compound & space group & system & theory & remark & result \\
\hline
La$_{3}$Zn$_{2}$Al & P4/mmm, no. 123 & - & r²SCAN & - & La–Zn nearest-neighbor distance 3.24 angstrom; La–Al nearest-neighbor distance 3.29 angstrom \\
BS & Fmm2, no. 42 & - & SevenNet-l3i5+D3(BJ) (machine-learned potential) & - & lowest zone-center optical phonon frequency (negative if imaginary) 179.6 cm-1 \\
Ge$_{2}$SeS & Pmc2$_{1}$, no. 26 & - & HSE06 + SOC & - & equilibrium electron-hole pair density of the undoped crystal at 900 K 1.5e+16 per cm³ \\
Ba4SSe3 & R-3m & (11-20) surface, 4.6 Å film & GGA-PBEsol & - & surface electron affinity 1.64 eV \\
MgPtSi & Pnma, no. 62 & - & r²SCAN & - & average Bader volume of Mg 5.7 Å^3; average Bader volume of Pt 28.4 Å^3; average Bader volume of Si 13.9 Å^3 \\
glassy gallium indium zinc oxide (Ga$_{0.74}$In$_{0.16}$Zn$_{0.1}$O$_{1.45}$) & - & - & r²SCAN & a learned potential made the glass & static dielectric constant 12.905 \\
Sc$_{4}$In$_{2}$O$_{9}$ & P$\bar{3}$c1, no. 165 & at 600 K & r²SCAN & - & lattice thermal conductivity (κ$_{l}$) along [100] 4.6 W/(m·K); b-direction phonon thermal conductivity k$_{ph}$ 4.6 W/(m·K); LTC along the c-axis 4.7 W/(m·K) \\
NiRhPdSn & I-4m2 & - & r²SCAN & - & tin 5s occupation number per atom 1.3; E$_{F}$-referenced center of mass of the occupied Sn 5s partial DOS -8.55 eV; tin 5p occupation number per atom 2.7; E$_{F}$-referenced center of mass of the occupied Sn 5p partial DOS -4.31 eV \\
La6Pd13Cd4 & Im-3m & - & r²SCAN & - & imaginary part of the interband dielectric function at 0.5 eV 41; imaginary part of the interband dielectric function at 0.75 eV 53; imaginary part of the interband dielectric function at 1 eV 29; imaginary part of the interband dielectric function at 1.25 eV 25; imaginary part of the interband dielectric function at 1.5 eV 25; imaginary part of the interband dielectric function at 2 eV 17 \\
BaYAgS$_{3}$ & Cmcm, no. 63 & - & HSE & - & computed E$_{gap}$ 2.56 eV \\
Sc$_{6}$MoO$_{12}$ & R$\bar{3}$, no. 148 & Sc$_\text{i}$, in the growth that favours it most & r²SCAN with HSE06 band edges & further charges may be stable & E$_{f}$(q = +3, E$_{F}$ = E$_{VBM}$) -5.30 eV; E$_{f}$(q = +2, E$_{F}$ = E$_{VBM}$) -2.30 eV \\
Sr$_{3}$Rh$_{2}$Cu & R$\bar{3}$c, no. 167 & - & r²SCAN & - & reflectivity at 450 nm 42 %; reflectivity at 550 nm 46 %; reflectivity at 633 nm 48 %; reflectivity at 650 nm 48 % \\